- tetragonal TiCuSiP in P4/nmm: GAM B<sub>0</sub> 162 GPa
- orthorhombic Ni<sub>5</sub>Ge in Cmmm: DFT-r2SCAN B<sub>0</sub> 210 GPa
- rhombohedral Hf<sub>2</sub>Au<sub>2</sub>InGa in R3m, 1/1 superlattice: PET-MAD-S 1.6 (machine-learned potential) B<sub>0</sub> 125 GPa
- monoclinic Mn<sub>3</sub>CrAl<sub>2</sub>B<sub>4</sub> in Cm: PET-OMat-S (machine-learned potential) B<sub>0</sub> 214 GPa
- C3H18ClLaNO13P3 in Cc: r2SCAN+rVV10 B<sub>0</sub> 30 GPa
- hexagonal Mg<sub>2</sub>Zn in P-62m: DFT-r2SCAN B<sub>0</sub> 51 GPa
- Rh3Ir2 in P21/m: DFT-r2SCAN B<sub>0</sub> 321 GPa
- monoclinic Zr(PO<sub>4</sub>)F in C2/c: DFT-r2SCAN B<sub>0</sub> 57 GPa
- rhombohedral Ba<sub>2</sub>CoGa in R3m: DFT-PBEsol B<sub>0</sub> 18 GPa
- rhombohedral Ba<sub>2</sub>Mg<sub>3</sub>Al in R-3m: DFT-r2SCAN B<sub>0</sub> 27 GPa
- rhombohedral Li<sub>2</sub>BaMg<sub>2</sub>Ge<sub>2</sub> in R-3m: DFT-r2SCAN B<sub>0</sub> 40 GPa
- tetragonal Ca<sub>2</sub>GaGe<sub>2</sub> in P4/mbm: DFT-r2SCAN B<sub>0</sub> 52 GPa
- PrMgSi2 in I41/amd: DFT-r2SCAN B<sub>0</sub> 77 GPa
- tetragonal Ca<sub>5</sub>Au<sub>2</sub>Cd in I4/mcm: DFT-r2SCAN B<sub>0</sub> 35 GPa
- Al in Fm-3m: RPBE B<sub>0</sub> 76 GPa; vs measured: bulk modulus 75 GPa (adiabatic)
- Hf3TiAl8 in R3m: DFT-r2SCAN B<sub>0</sub> 126 GPa
- Ag2HgSnTe2Se2 in C2, monoclinic: r2SCAN+rVV10 B<sub>0</sub> 36 GPa
- orthorhombic C<sub>4</sub>H<sub>4</sub>I<sub>2</sub>ZnN<sub>2</sub> in Imma: rVV10 B<sub>0</sub> 18 GPa
- Rh6Ga2B in Fm-3m: DFT-r2SCAN B<sub>0</sub> 231 GPa
- rhombohedral MnFe<sub>3</sub>Si<sub>4</sub> in R3: DFT-r2SCAN B<sub>0</sub> 210 GPa
- orthorhombic ScFeSi<sub>2</sub> in Pbam: DFT-r2SCAN B<sub>0</sub> 124 GPa
- Ti4MoRe5 in P4/mmm: DFT-r2SCAN B<sub>0</sub> 257 GPa
- monoclinic Ta<sub>2</sub>Ni<sub>9</sub>Cu in C2/m: DFT-r2SCAN B<sub>0</sub> 227 GPa
- corundum-type V<sub>2</sub>O<sub>3</sub> in R-3c: DFT-r2SCAN B<sub>0</sub> 199 GPa; vs measured: bulk modulus 173.5 GPa